Task: estimate the r²SCAN result for DyNi2B2C (I4/mmm).
Answer: interband contribution to ε_2 at 3 eV 12 and interband contribution to ε_2 at 5 eV 5.6

Q: What does r²SCAN give for K₆Na₁₅Tl₁₈H (Pm3̄)?
A: The electric field gradient V_zz at K is -2.05 ×10²¹ V/m², the asymmetry parameter of the electric field gradient at K is 0.09, the abs(C_Q) for K is 2.98 MHz, the highest-frequency K NQR line is 1.49 MHz and the electric field gradient V_zz at H is 0.00 ×10²¹ V/m².